First-principles data

Ag3Ge (space group #139) | r2SCAN | net moment 0.00 μB/formula unit
Mg4Zn2Ni3O9 (space group Fm-3m) | HSE06 (remark: the magnetic order is undecided) | total magnetic moment 0.67 μB/formula unit
La3YSb2 (space group #72) | r2SCAN+rVV10 | net magnetic moment per formula unit 1.40 μB
Ca4InGe4 (space group #15) | r2SCAN | magnetic moment 0.00 μB/formula unit
NbS (space group R-3m) | r2SCAN | net magnetic moment 0.00 μB/formula unit
Cs2MoI6 (space group #164) | SCAN (remark: another spin order may be lower) | magnetic moment per formula unit 2.00 μB
GeSi2O6 (space group #5) | r2SCAN | total magnetic moment per formula unit 0.00 μB
Ca3PuS4 (space group #123) | r2SCAN | total magnetic moment 0.00 μB/formula unit
CrB-type ScSi (space group Cmcm) | r2SCAN | net moment 0.00 μB/formula unit
CsCu6O8 (space group #47) | r2SCAN (remark: the magnetic order is undecided) | net magnetic moment per formula unit 0.38 μB
ditellurium bromide (space group #129) | r2SCAN+rVV10 | total magnetic moment 0.00 μB/formula unit
CoNiCu (space group P3m1) | HSE06 (remark: other calculations of this phase find no net moment) | magnetic moment 2.78 μB per formula unit
brannerite-type ZnV2O6 (space group C2/m) | r2SCAN+U | total spin moment 0.00 μB/formula unit
Sr2Lu6O11 (space group C2/m) | HSE06 | total magnetic moment 0.00 μB per formula unit
LiSb3O8 (space group #3) | HSE06 | magnetic moment 0.00 μB per formula unit
Mo2S5 (space group P1) | r2SCAN | total magnetic moment 0.00 μB/formula unit